When monoclinic BaSr₆Ir (space group C2/c, monoclinic) is calculated with DFT (r2SCAN), the stiffness matrix element C46 is 0.8 GPa.
When orthorhombic Cs₂Se₂ (space group Pbam, orthorhombic) is calculated with r2SCAN+rVV10 shifted to the HSE06 gap, the computed energy difference ΔE (absorption onset minus band gap) is 0.40 eV, the E_onset (direct absorption, α = 10/μm) is 2.89 eV, the direct-transition absorption coefficient α(589 nm) is 0.00 per μm and the theoretical maximum power conversion efficiency of a 0.5 μm thick solar cell from direct absorption is 8.9 %.